Compound, Space group, Functional, Remark, Net magnetic moment [μB/formula unit]
uranium nickel silicide UNi₂Si₂, "I4/mmm, tetragonal", DFT (r2SCAN), -, 0.00
GaHfN, Cmcm, DFT (r2SCAN), -, 0.00
HgBeCrF4, P4/n, r2SCAN+U, -, 0.00
barium indium niobium oxide Ba₂InNbO₆, "Fm3̄m, cubic", DFT (r2SCAN), -, 0.00
MnIr₃ intermetallic, "P6₃/mmc, hexagonal", DFT (r2SCAN), -, 0.00
wurtzite-stannite MnCu₂SiS₄, -, optB86b-vdW+U, other calculations of this phase find no net moment, 5.00
Ba3As14, P21/c, SCAN, -, 0.00
dysprosium magnesium antimonide DyMg₅Sb₄, "P3̄m1, trigonal", DFT (r2SCAN), 4f moments left out, 0.00